Computed values

At the GGA-PBEsol level, Ba2Sc2Cu2TeSe5 in Amm2 shows a volume of the conventional unit cell of 582.4 Å³, a number of atoms in the cell of 24 and a volume per atom of 24.27 Å³.
According to r²SCAN+rVV10, TlBCl4 in P-1 has a unit-cell volume (Z = 4) of 640.6 Å³ and a volume per atom of 26.69 Å³.
At the GGA-PBEsol level, SiGe in P-6m2 shows a cell volume V of 84.96 Å³ and a number of formula units Z of 2.
According to r²SCAN0, D022 VNi3 has a unit cell volume of 87.28 Å³ and a number of atoms in the cell of 8.
At the r²SCAN level, ZrMo2O8 in P213 shows a unit cell volume of 777.5 Å³ and a number of atoms in the cell of 44.
According to r²SCAN, Ti5In2C3 in R-3m has a unit-cell volume (hexagonal axes, Z = 3) of 420.9 Å³.
At the PW91 level, AlBNP in P3m1 shows a conventional cell volume (Z = 1) of 46.58 Å³.
At the PBE+D3(BJ) level, AgIn2Bi2 in I4mm shows a cell volume of 258.9 Å³ and a number of formula units Z of 2.
According to PET-MAD-S 1.6 (machine-learned potential), Ag8SbAs2 in C2/m has a unit-cell volume of 433.8 Å³, a number of atoms in the cell of 22 and a volume per atom of 19.72 Å³.
At the OFR2 level, Ti5Al in P-62m shows a unit cell volume of 99.69 Å³ and a number of formula units Z of 1.
According to HSE06, BaTiS4 in C2/c has a conventional cell volume (Z = 4) of 668.9 Å³.
At the MACE-MPA-0 (machine-learned potential) level, Sr2Au3Ag in Cm shows a unit cell volume (12 atoms) of 308.1 Å³.
At the PET-OMat-S (machine-learned potential) level, Sn4C3Ge in P-4m2 shows a cell volume V of 154.3 Å³, a number of atoms in the cell of 8 and a volume per atom of 19.29 Å³.
At the GGA-PBEsol level, InGa3O6 in Cm shows a cell volume V of 233.0 Å³ and a number of atoms in the cell of 20.
At the GGA-PBEsol level, SbSe2F in P42/mmc shows a volume of the conventional unit cell (8 atoms) of 256.6 Å³.
At the r²SCAN level, BaAg2SiO4 in I222 shows a unit cell volume of 235.5 Å³ and a number of formula units Z of 2.